Simulation summary

Q: What does r2SCAN meta-GGA give for LiAlN [P-3m1]?
A: The K0 is 110 GPa.

Task: estimate the GGA-PBEsol result for rhombohedral Mo2NiAl3 [R-3m].
Answer: K0 189 GPa

Q: What does r2SCAN meta-GGA give for CeBiHf6Si8O32 [I-4]?
A: The K0 is 214 GPa.

Q: What does r²SCAN+rVV10 give for triclinic CdBiSb [P1]?
A: The K0 is 43 GPa.

Task: estimate the PET-OMAD-S (machine-learned potential) result for monoclinic Y6Cu6In2Ge [C2/m].
Answer: K0 74 GPa

Task: estimate the r2SCAN meta-GGA result for hexagonal YbC6 [P63/mmc].
Answer: K0 178 GPa

Q: What does r2SCAN meta-GGA give for triclinic Li2SbSe3 [P-1]?
A: The K0 is 16 GPa.

Q: What does r²SCAN+rVV10 give for tetragonal Sc2HfSb3 [I4/mmm]?
A: The K0 is 83 GPa.

Q: What does r2SCAN meta-GGA give for CuBO2 [I-42d]?
A: The K0 is 226 GPa.

Q: What does r²SCAN+rVV10 give for zinc-blende AgI?
A: The K0 is 32 GPa.
Experiment gives it a bulk modulus of 24.3 GPa (zincblende).

Q: What does r²SCAN+U give for Mo2(PO4)3 [P-1]?
A: The K0 is 58 GPa.

Task: estimate the r2SCAN meta-GGA result for cubic Ba2SnSbO6 [Fm-3m].
Answer: K0 147 GPa

Q: What does r2SCAN meta-GGA give for tetragonal SrSiAs2 [I-42d]?
A: The K0 is 50 GPa.

Task: estimate the HSE06 hybrid DFT result for orthorhombic Ti2WAl3 [Cmmm].
Answer: K0 145 GPa

Q: What does PET-OMAD-S (machine-learned potential) give for trigonal InGaTe [P3m1]?
A: The K0 is 34 GPa.

Q: What does r2SCAN meta-GGA give for rhombohedral Ca3Ni6SiB2 [R-3m]?
A: The K0 is 116 GPa.

Q: What does r2SCAN meta-GGA give for trigonal Hf3CdB4 [P3m1]?
A: The K0 is 169 GPa.

Q: What does r2SCAN meta-GGA give for MgAl2S4 [Fd-3m]?
A: The K0 is 87 GPa.

Task: estimate the r2SCAN meta-GGA result for Cs2RbBiF6 [Fm-3m].
Answer: K0 29 GPa

Q: What does r2SCAN meta-GGA give for tetragonal TiNb3O4 [I4/mmm]?
A: The K0 is 252 GPa.

Q: What does GGA-PBEsol give for Pb2SnSSe2 [I4mm]?
A: The K0 is 55 GPa.

Q: What does r2SCAN meta-GGA give for tetragonal TiIrPtAl [I-4m2]?
A: The K0 is 234 GPa.

Q: What does HSE06+D3 give for inverse spinel MgIn2S4 [Imma]?
A: The K0 is 82 GPa.

Q: What does r2SCAN meta-GGA give for Sc3CoNi8 [R3m]?
A: The K0 is 161 GPa.